We ran r2SCAN on Sr2CuAu3Zn4 (P-4m2) and found that its DOS(E_F) (with SOC) is 0.40 per eV per atom.
We ran r2SCAN on CaRhNiGe2 (I-4m2) (at the lattice parameters of CaRhNiSi2) and found that its frequency of the lowest Γ-point optical mode (negative values denote imaginary frequencies) is 131.9 cm^-1.
When CeVOTe2 (C2/m) is calculated with r2SCAN, the electric field gradient (EFG) V_zz at oxygen nuclei is 1.87 ×10²¹ V/m², the oxygen electric field gradient (EFG) asymmetry parameter is 0.09, the O quadrupolar coupling constant C_Q (absolute value) is 1.16 MHz and the highest O NQR frequency is 0.347 MHz.
We ran r2SCAN+rVV10 on TaAsO4 (C2/m) and found that its ΔE_hull is 43 meV/atom, its cohesive energy E_c is 6.13 eV/atom, its volumetric mass density is 6.38 g/cc and its SOC-corrected formation energy is -2.322 eV/atom.
We ran r2SCAN on Ba2AuZn7 (P-4m2) and found that its bulk modulus is 46 GPa.
We ran r2SCAN+rVV10 on Cs2AsS5 (P-1) and found that its electron effective mass at 24° from the a axis is 0.58 m_0, its m_e* at 12° from [11−1] is 1.9 m_0 and its m_e* at 28° from b is 6.4 m_0.
When Nb2Te2Se (P21/m) is calculated with r2SCAN+rVV10, the V/N is 23.2 Å³/atom.
When Cd2Sn2SiO8 (C2/m) (at 10 GPa) is calculated with PBEsol (remark: doubtful: the cells may differ in a second way, such as a distortion that only some of them made, so their differences needn't come from the stated change), the theoretical smallest direct gap is 1.231 eV.